ZrWMoS6, sheet by r2SCAN → conduction band minimum below the vacuum level 5.93 eV
BaMg₂(PO₄)₂ (#148), (011̄2) facet, O termination above Mg, O and O, from the bulk band edges by HSE06 → conduction band minimum below the vacuum level -0.04 eV